DFT results

Task: estimate the r2SCAN result for Np2AsH2Se (P-3m1).
Answer: total magnetic moment 7.00 μB/formula unit

Q: What does PBE give for the iron cobalt silicide Fe3Co8Si5 (Pm-3m)?
A: The net moment is 17.9 μB/formula unit.

Q: What does r2SCAN give for melilite-type MgBa2Ge2O7?
A: The magnetic moment per formula unit is 0.00 μB.

Q: What does r2SCAN give for the W-Co-Ni compound W2Co9Ni (P4/mmm)?
A: The magnetic moment is 0.00 μB/formula unit.

Q: What does r2SCAN give for the Y-Co-Ga compound YCo3Ga2 (P6/mmm)?
A: The net moment per formula unit is 0.00 μB.

Task: estimate the r²SCANh result for perovskite ScGdO3 (remark: in its own antiferromagnetic order).
Answer: magnetic moment 0.00 μB/formula unit

Q: What does PBE give for the chromium rhodium telluride CrRh2Te4 (C2/m)?
A: The magnetic moment is 0.00 μB/formula unit.

Q: What does r2SCAN give for the yttrium manganese boride YMn3B2 (P6/mmm)?
A: The total magnetic moment is 6.77 μB/formula unit.

Q: What does r2SCAN give for Ce3Pt4 (R-3) (remark: the magnetic order is undecided)?
A: The net magnetic moment is 2.89 μB/formula unit.

Task: estimate the LDA result for VNbO4 (I-4m2) (remark: another spin order may be lower).
Answer: total magnetic moment 1.80 μB per formula unit

Q: What does PBEsol+SOC give for the praseodymium gold germanide PrAuGe (P6_3mc) (remark: other calculations of this phase find no net moment)?
A: The total magnetic moment is 2.02 μB per formula unit.

Q: What does r²SCAN+D3(BJ) give for the titanium vanadium platinum telluride TiVPtTe6 (Cm) (remark: another spin order may be lower)?
A: The total magnetic moment is 1.88 μB/formula unit.

Q: What does r2SCAN give for the calcium silver oxide Ca4AgO5 (I4/m)?
A: The net moment is 0.18 μB/formula unit.

Task: estimate the r2SCAN result for MoKCsOF5 (Imm2) (remark: another spin order may be lower).
Answer: total spin moment per formula unit 1.00 μB

Task: estimate the r²SCAN+rVV10 result for Mn2STe (Cm) (remark: another spin order may be lower).
Answer: total spin moment 10.0 μB/formula unit

Q: What does r2SCAN give for the Sc-Hf-Cu compound Sc3HfCu2 (P4mm)?
A: The total magnetic moment is 1.67 μB per formula unit.